- RhAg2Zn5 intermetallic (space group I4/mmm): r²SCAN bare intraband plasma frequency ħω_p 6.50 eV, smallest principal Drude plasma energy ħω_p 4.99 eV, energy of the lowest-lying plasmon 12.19 eV, LSPR quality factor −ε′/ε″ (λ = 633 nm) 0.65, opaque-surface solar absorptance α_sol 32 %, luminous transmittance T_lum for a 10 nm thin film 32 %
- LaPd5As2 (lanthanum palladium arsenide) (space group Immm): r²SCAN real permittivity ε′ at 633 nm -0.25, Im(ε) at 633 nm 13
- ordered LaTe2Se0.5S0.5 (space group Amm2), at 300 K: r2SCAN+rVV10 (remark: metallic, and in good metals electrons carry most of the heat; the lattice part leaves out scattering by electrons, so may be too high) lattice thermal conductivity 3.3 W m⁻¹ K⁻¹, phonon thermal conductivity of the isotopically pure crystal 3.4 W m⁻¹ K⁻¹, κ_L at 100 nm grain size 2.8 W m⁻¹ K⁻¹, phonon thermal diffusivity 2.4 mm²/s, heat capacity at constant volume (C_v) 1.38 MJ/(m³ K), anharmonic phonon linewidth as a percentage of phonon frequency (weighted by heat capacity) 1.6
- Al(001) on a Hf-ended aluminium diboride-structured HfB2(0001) substrate: r2SCAN+rVV10 reversible work per unit area to separate the interface into two free surfaces 4.05 J/m^2, work of adhesion (capped at twice the metal surface energy) 2.39 J/m^2, equilibrium wetting angle θ_eq 0 degrees, film–substrate separation 2.32 angstrom